Computed values

At the WC level, tetragonal CdHgSiSe₄ [I4̄, No. 82] shows a unit cell volume (14 atoms) of 347.6 Å³.

At the TM level, cubic Cs₂KVI₆ [Fm3̄m, No. 225] shows a unit cell volume (Z = 4) of 1728 Å³.

According to LDA, tetragonal NbGa₃ [I4/mmm, No. 139] has a volume of the unit cell (8 atoms) of 120.7 Å³ and a volume per atom of 15.09 Å³.

According to PET-OMat-S (machine-learned potential), rhombohedral Ba₄Pd₄Li₃AgZn₄ [R3m, No. 160] has a unit-cell volume (hexagonal axes, Z = 3) of 1214 Å³.

According to PBEsol, trigonal Sn₅Ge₄Pb₃ [P3m1, No. 156] has a cell volume V of 384.8 Å³ and a number of formula units Z of 1.

At the GFN1-xTB (tight binding) level, monoclinic GeSi₉ [Cm, No. 8] shows a unit cell volume of 444.2 Å³ and a number of formula units Z of 2.

According to r2SCAN, orthorhombic La₂Pd₅Pt₇Sb₂ [Fmm2, No. 42] has a unit cell volume of 1124 Å³, a number of atoms in the cell of 64 and a volume per atom of 17.56 Å³.

At the rigid-ion Morse (force field) level, monoclinic ordered Zr₀.₂₅Ti₀.₇₅O₂ [Pm, No. 6] shows a unit cell volume (12 atoms) of 212.5 Å³.

According to r²SCAN+rVV10, Ag2In2SnSb [R3m] has a unit cell volume (hexagonal axes) of 443.1 Å³ and a number of formula units Z of 3.

According to r²SCAN+rVV10, In5Bi2Te [Cm] has a cell volume of 464.0 Å³ and a number of atoms in the cell of 16.

According to r2SCAN, orthorhombic CaNb₆Ga [Cmcm, No. 63] has a volume of the unit cell of 1911 Å³ and a number of formula units Z of 12.

According to LDA, orthorhombic SrHfCo₂Ga₁₀ [Pmmm, No. 47] has a unit cell volume (14 atoms) of 224.5 Å³ and a volume per atom of 16.04 Å³.

According to PBEsol, trigonal Ti₆CN₅ [P3̄m1, No. 164] has a cell volume (Z = 1) of 112.7 Å³ and a volume per atom of 9.388 Å³.

At the PET-OMat-S (machine-learned potential) level, tetragonal BaLa₃Zn₂ [P4mm, No. 99] shows a unit cell volume (6 atoms) of 201.4 Å³.

According to r2SCAN, TlCu(SO4)2 [P-3] has a volume of the unit cell of 163.6 Å³, a number of formula units Z of 1 and a volume per atom of 13.63 Å³.

At the PBEsol level, orthorhombic LuTaN₂O [Fmm2, No. 42] shows a unit-cell volume (40 atoms) of 480.2 Å³ and a volume per atom of 12.00 Å³.

At the PBEsol level, Ti3Ni3PtAs4 [Cm] shows a volume of the unit cell (22 atoms) of 356.0 Å³.

At the r²SCAN+rVV10 level, orthorhombic ThSb₂Te [Cmcm, No. 63] shows a cell volume V (16 atoms) of 492.8 Å³ and a volume per atom of 30.80 Å³.

According to rigid-ion Morse (force field), orthorhombic Ba₂SrZr₃O₉ [Pmm2, No. 25] (remark: doubtful) has a volume of the conventional unit cell of 219.7 Å³ and a number of atoms in the cell of 15.

At the r²SCAN+U level, monoclinic CaCrP₄O₁₂ [C2/c, No. 15] shows a unit cell volume of 954.0 Å³, a number of atoms in the cell of 72 and a volume per atom of 13.25 Å³.

At the HSE06 level, monoclinic Rb₂BaCd₂Se₄ [C2/m, No. 12] shows a unit cell volume of 622.6 Å³, a number of formula units Z of 2 and a volume per atom of 34.59 Å³.

At the r2SCAN level, PbMn4S8 [R-3m] shows a conventional cell volume (hexagonal axes, 39 atoms) of 865.0 Å³ and a volume per atom of 22.18 Å³.

According to r²SCAN+rVV10, monoclinic LiCeIBr₄ [C2/m, No. 12] has a cell volume (28 atoms) of 971.9 Å³.

At the r²SCAN+U level, monoclinic ScCrF₅ [P2₁/m, No. 11] shows a unit cell volume of 417.2 Å³, a number of formula units Z of 4 and a volume per atom of 14.90 Å³.

According to rev-vdW-DF2, orthorhombic BaAg₂HfS₄ [I222, No. 23] has a volume of the conventional unit cell (16 atoms) of 398.2 Å³.

At the Tersoff (force field) level, rhombohedral SiGe [R3̄m, No. 166] shows a cell volume V (hexagonal axes) of 255.4 Å³ and a number of formula units Z of 6.

At the r2SCAN level, cubic LiRh₂As [Fm3̄m, No. 225] shows a volume of the conventional unit cell of 203.7 Å³ and a number of atoms in the cell of 16.

At the HISS+SOC level, monoclinic ordered Cs₀.₇₅Rb₁.₂₅S [Pm, No. 6] shows a volume of the unit cell (12 atoms) of 451.2 Å³.

According to WC, orthorhombic Cs₂Ag₂TiS₄ [C222, No. 21] has a unit cell volume of 482.5 Å³ and a number of formula units Z of 2.

According to rev-vdW-DF2, orthorhombic CaS₂ [Pna2₁, No. 33] has a unit-cell volume of 266.9 Å³ and a number of formula units Z of 4.

At the HSE06 level, orthorhombic Ni₂Al [Cmc2₁, No. 36] shows a unit cell volume (Z = 4) of 139.9 Å³.

At the PBEsol level, Ni2CuAl5 [Imm2] shows a unit cell volume of 209.9 Å³ and a number of formula units Z of 2.